When Rb$_7$InTe$_4$ (rubidium indium telluride) in R$\bar{3}$m is calculated with r2SCAN+rVV10, the total magnetization is 0.00 μB per formula unit. When Ba5V2Cr3O14 in P3m1 is calculated with r2SCAN meta-GGA (remark: another spin order may be lower), the total magnetic moment per formula unit is 6.02 Bohr magnetons. We ran PBE+U on Mg$_3$CoSi$_2$O$_8$ in Imma (remark: another spin order may be lower) and found that its net magnetic moment is 3.00 μB per formula unit. We ran r2SCAN meta-GGA on the Ti-Nb-Cu-Al compound TiNbCu$_4$Al$_2$ in P4/mmm (remark: doubtful; another spin order may be lower) and found that its net magnetic moment is 1.26 μB per formula unit. When VIrGe (vanadium iridium germanide) in F$\bar{4}$3m is calculated with r2SCAN meta-GGA, the total magnetic moment per formula unit is 0.00 Bohr magnetons. When PbTeBr6 in R-3 is calculated with r2SCAN meta-GGA, the total magnetic moment per formula unit is 0.00 Bohr magnetons. We ran DFT (PBEsol) on MoPt2Co in Cmcm (remark: other calculations of this phase find no net moment) and found that its net magnetic moment is 0.70 μB per formula unit. When Rb$_4$Mg$_3$MnF$_{12}$ (rubidium magnesium manganese fluoride) in Im$\bar{3}$m is calculated with r2SCAN+U, the magnetic moment per formula unit is 5.0 μB. We ran r2SCAN meta-GGA on LaCeLuPN$_5$ in Fmmm and found that its total magnetic moment is 0.00 μB/formula unit. When Sn$_3$O$_4$ (tritin tetroxide) in P4$_2$/mbc is calculated with r2SCAN meta-GGA, the net moment per formula unit is 0.00 μB. When ZrTiV$_2$S$_8$ (zirconium titanium vanadium sulfide) in C2/m is calculated with OFR2 (remark: another spin order may be lower), the total magnetic moment per formula unit is 2.03 Bohr magnetons. We ran r2SCAN meta-GGA on LaCo3Ga2 in P6/mmm and found that its net moment per formula unit is 0.00 μB. We ran BLYP on the Pt-Ni-Ga compound Pt$_4$NiGa in Cmmm and found that its total spin moment is 0.83 μB per formula unit. When Pu4AsP3 in Pm-3m is calculated with DFT (PBEsol) (remark: another spin order may be lower), the total magnetization is 19.78 μB per formula unit. We ran DFT-LDA on GeV$_2$C$_2$Sn in I$\bar{4}$m2 (remark: another spin order may be lower) and found that its magnetic moment is 3.22 μB/formula unit. When MnPt4Fe5 in P4/m is calculated with r2SCAN meta-GGA (remark: another spin order may be lower), the total magnetic moment per formula unit is 20.46 Bohr magnetons.